Crystal, Space group, Functional, Result
Y3BiO4Se2, Amm2, GGA-PBEsol, volume of the conventional unit cell (Z = 2) 347.4 Å³
NbNiSi, Pnma, r²SCAN, cell volume (12 atoms) 160.7 Å³; volume per atom 13.39 Å³
TiGe5, P21/m, r²SCAN, volume of the unit cell (Z = 8) 974.4 Å³; volume per atom 20.30 Å³
InB3N4, Pmm2, PBE+D3(BJ), conventional cell volume 89.40 Å³; number of atoms in the cell 8